r2SCAN+rVV10 predicts that hole self-trapping in MgInAlTe₄ (I4̄) (remark: no self-trapped carrier was found) has an E_ST of 0.00 eV.

r2SCAN gives BaCuSi (P2₁3) an ε′(633 nm) of 8.6 and an absorptive part ε_2 of the complex permittivity for 633 nm light of 16.

r2SCAN gives Ca on Zr's site next to Hf on Zr's site in monoclinic ZrO2 (P21/c) (remark: the host may rearrange around Ca_Zr–Hf_Zr(0)) a (0/-2) charge transition level above the VBM of 0.48 eV.

r2SCAN+rVV10 gives AgZr₄Se₈ (R3̄m) a number of electrons in occupied 4d states per Ag atom of 9.8, an occupied Ag 4d band center relative to the Fermi level of -4.28 eV, a number of electrons in occupied 4d states per Zr atom of 2.7, a number of electrons in occupied 4p states per Se atom of 4.6 and an occupied Se 4p band center relative to the Fermi level of -3.52 eV.

r2SCAN predicts that Zr₆MoIr₅ (Cmmm) has an average interband ε₂ between 800 and 2500 nm of 34.

r2SCAN predicts that Ba₅Cr₅O₁₄ (P3̄m1) has a magnetic moment of 0.00 Bohr magnetons per atom.

r2SCAN gives the (101) VAu₄ surface (I4/m) (terminated by Au over Au and V) a specific surface energy of 1.37 J m⁻².

SevenNet-l3i5 (machine-learned potential) gives YZrZn₂ (Fm3̄m) a lowest optical phonon frequency at Γ (imaginary shown as negative) of 123.7 1/cm.

r2SCAN+rVV10 gives Pb₅Ti₆SnO₁₈ (C2/m) a magnetic moment of 0.00 Bohr magnetons per atom.

r2SCAN+U predicts that Li₃Mn₂Cl₇ (Cmc2₁) has an effective mass of holes in the c direction of 3.7 m₀, a hole effective mass along [100] of 19 m₀ and a b-axis hole mass m_h,b of 24 m₀.

r2SCAN gives iron-tin metallic glass (84 at.% Fe and 16 at.% Sn) (remark: a learned potential made the glass; some cells are partly ordered) a mass density ρ_m of 7.90 g/cc.

HSE06 predicts that Ni(N₂H₅)₂(SO₄)₂ (P1̄) has a calculated E_g^dir of 5.58 eV.